## Co3AsO8 (space group C2/m)
r²SCAN+U results
second-order elastic constant C44: 89.3 GPa
second-order elastic constant C55: 81.7 GPa
second-order elastic constant C66: 73.3 GPa
second-order elastic constant C15: -22.1 GPa
second-order elastic constant C25: 21.9 GPa
second-order elastic constant C35: 1.1 GPa